First-principles data

At the r2SCAN level, rubidium hexafluorozirconate (space group P-3m1, #164) shows an electron Fröhlich coupling constant of 15.6 and an average longitudinal optical (LO) phonon energy of 34 meV.

According to r²SCAN+rVV10 and r²SCAN, SrMg5Bi4 (space group P-3m1, #164) has an electron Fröhlich coupling constant of 0.527, a conduction-band polaron binding energy of 11 meV, an electron polaron effective mass of 0.30 m_e, a hole Fröhlich coupling constant of 0.515, a hole-polaron binding energy Eb of 11 meV and an average longitudinal optical (LO) phonon energy of 22 meV.

At the r2SCAN level, CdBeSe2 (space group Pna21, #33) shows an electron Fröhlich coupling constant of 0.539, a conduction-band polaron binding energy of 18 meV, an electron polaron effective mass of 0.21 m_e, a hole Fröhlich coupling constant of 1.06, a hole-polaron binding energy Eb of 35 meV and an average longitudinal optical (LO) phonon energy of 32 meV.

According to r²SCAN+rVV10 and r²SCAN, SrLaAuTeSe2 (space group Cmcm, #63) has an electron Fröhlich coupling constant of 1.63, a conduction-band polaron binding energy of 33 meV, an electron polaron effective mass of 0.91 m_e, a hole Fröhlich coupling constant of 1.79, a hole-polaron binding energy Eb of 36 meV and a hole-polaron mass m_pol of 0.95 m_e.

At the r2SCAN level, erbium trihydroxide (space group P63/m, #176) shows an electron Fröhlich coupling constant of 2.86, a conduction-band polaron binding energy of 186 meV, an electron polaron effective mass of 1.0 m_e, a hole Fröhlich coupling constant of 4.22, a hole-polaron binding energy Eb of 276 meV and an average longitudinal optical (LO) phonon energy of 63 meV.

According to r²SCAN+rVV10 and r²SCAN, bismuth sulphide (space group C2/m, #12) has an electron Fröhlich coupling constant of 0.707, a conduction-band polaron binding energy of 20 meV, an electron polaron effective mass of 0.23 m_e, a hole Fröhlich coupling constant of 1.57, a hole-polaron binding energy Eb of 45 meV and a hole-polaron mass m_pol of 1.3 m_e.

At the r2SCAN level, cadmium selenite (space group Pnma, #62) shows an electron Fröhlich coupling constant of 2.62, a conduction-band polaron binding energy of 120 meV, an electron polaron effective mass of 1.3 m_e, a hole Fröhlich coupling constant of 4.93, a hole-polaron binding energy Eb of 235 meV and a hole-polaron mass m_pol of 12 m_e.

At the r²SCAN+rVV10 and r²SCAN level, AgCuAl2Te4 (space group I-4, #82) shows an electron Fröhlich coupling constant of 0.159, a conduction-band polaron binding energy of 5.4 meV, an electron polaron effective mass of 0.15 m_e, a hole Fröhlich coupling constant of 0.288, a hole-polaron binding energy Eb of 9.7 meV and an average longitudinal optical (LO) phonon energy of 34 meV.

According to r²SCAN+rVV10 and r²SCAN, Ba5P2OS (space group Cmc21, #36) has an electron Fröhlich coupling constant of 1.60, a conduction-band polaron binding energy of 44 meV, an electron polaron effective mass of 0.50 m_e, a hole Fröhlich coupling constant of 1.82, a hole-polaron binding energy Eb of 50 meV and a hole-polaron mass m_pol of 0.65 m_e.

According to r2SCAN, ZnSn2F6 (space group P21/c, #14) has an electron Fröhlich coupling constant of 6.50, a hole Fröhlich coupling constant of 8.61 and an average longitudinal optical (LO) phonon energy of 33 meV.

According to r²SCAN+rVV10 and r²SCAN, MgInAlTe4 (space group I-4, #82) has an electron Fröhlich coupling constant of 0.550, a conduction-band polaron binding energy of 15 meV, an electron polaron effective mass of 0.47 m_e, a hole Fröhlich coupling constant of 0.746, a hole-polaron binding energy Eb of 20 meV and a hole-polaron mass m_pol of 0.91 m_e.

At the r2SCAN level, Ba2ZnMoO6 (space group Fm-3m, #225) shows an electron Fröhlich coupling constant of 3.35, a conduction-band polaron binding energy of 228 meV, an electron polaron effective mass of 3.4 m_e, a hole Fröhlich coupling constant of 2.90, a hole-polaron binding energy Eb of 196 meV and an average longitudinal optical (LO) phonon energy of 65 meV.

At the r²SCAN+rVV10 and r²SCAN level, Ba2Sr2Bi2O (space group I4/mmm) shows an electron Fröhlich coupling constant of 1.09, a conduction-band polaron binding energy of 20 meV, an electron polaron effective mass of 0.23 m_e, a hole Fröhlich coupling constant of 1.39, a hole-polaron binding energy Eb of 25 meV and a hole-polaron mass m_pol of 0.40 m_e.

At the r2SCAN level, RhGeS (space group P21) shows an electron Fröhlich coupling constant of 0.337, a conduction-band polaron binding energy of 9.5 meV, an electron polaron effective mass of 1.2 m_e, a hole Fröhlich coupling constant of 0.204, a hole-polaron binding energy Eb of 5.8 meV and a hole-polaron mass m_pol of 0.54 m_e.

At the r2SCAN level, Ca2MgN2 (space group P21/c, #14) shows an electron Fröhlich coupling constant of 0.861, a conduction-band polaron binding energy of 57 meV, an electron polaron effective mass of 0.35 m_e, a hole Fröhlich coupling constant of 2.04 and a hole-polaron binding energy Eb of 136 meV.

At the r²SCAN+rVV10 and r²SCAN level, C4H6CdClN2O4P (space group P-1) shows an electron Fröhlich coupling constant of 9.82 and an average longitudinal optical (LO) phonon energy of 46 meV.

According to r2SCAN, La11Y5O24 (space group C2) has an electron Fröhlich coupling constant of 2.24, a conduction-band polaron binding energy of 153 meV, an electron polaron effective mass of 1.0 m_e, a hole Fröhlich coupling constant of 3.61, a hole-polaron binding energy Eb of 252 meV and a hole-polaron mass m_pol of 3.9 m_e.

According to r2SCAN, monoclinic lead(II) chromate has an electron Fröhlich coupling constant of 4.13, a conduction-band polaron binding energy of 137 meV, a hole Fröhlich coupling constant of 4.09, a hole-polaron binding energy Eb of 136 meV, a hole-polaron mass m_pol of 3.3 m_e and an average longitudinal optical (LO) phonon energy of 32 meV.

According to r2SCAN, La2InAlO6 (space group P21/c, #14) has an electron Fröhlich coupling constant of 2.19, a conduction-band polaron binding energy of 148 meV, an electron polaron effective mass of 1.0 m_e, a hole Fröhlich coupling constant of 3.56, a hole-polaron binding energy Eb of 246 meV and a hole-polaron mass m_pol of 3.8 m_e.

According to r2SCAN, pyrochlore yttrium digermanate (space group Fd-3m, #227) has an electron Fröhlich coupling constant of 1.50, a conduction-band polaron binding energy of 113 meV, an electron polaron effective mass of 0.45 m_e and an average longitudinal optical (LO) phonon energy of 74 meV.

According to r²SCAN+rVV10 and r²SCAN, rhombohedral cesium tribromogermanate has an electron Fröhlich coupling constant of 1.59, a conduction-band polaron binding energy of 32 meV, an electron polaron effective mass of 0.29 m_e, a hole Fröhlich coupling constant of 1.22, a hole-polaron binding energy Eb of 25 meV and a hole-polaron mass m_pol of 0.16 m_e.

According to r²SCAN+U, Ba2NiPtO6 (space group P-3m1, #164) has an electron Fröhlich coupling constant of 5.73 and an average longitudinal optical (LO) phonon energy of 24 meV.

At the r2SCAN level, Na3Sn2ClF6 (space group R-3c) shows an electron Fröhlich coupling constant of 5.47, a conduction-band polaron binding energy of 184 meV, a hole Fröhlich coupling constant of 7.59 and an average longitudinal optical (LO) phonon energy of 29 meV.

According to r2SCAN, SrZrSi2O7 (space group C2) has an electron Fröhlich coupling constant of 6.28, a hole Fröhlich coupling constant of 6.67 and an average longitudinal optical (LO) phonon energy of 63 meV.